At the EAM (force field) level, the Cu-Al compound Cu4Al3 (C2/m, monoclinic) shows a unit cell volume (Z = 2) of 179.4 Å³ and a volume per atom of 12.81 Å³.
At the r2SCAN meta-GGA level, RbAlW2O8 (P-3m1) shows a unit cell volume (Z = 1) of 201.5 Å³.
At the DFT (PBEsol) level, the lutetium platinum boride LuPt3B (P4mm, tetragonal) shows a unit cell volume of 76.13 Å³ and a number of atoms in the cell of 5.
At the MACE-MPA-0 (machine-learned potential) level, the Ta-Nb compound Ta3Nb4 (I4/mmm, tetragonal) shows a unit cell volume of 256.0 Å³ and a number of atoms in the cell of 14.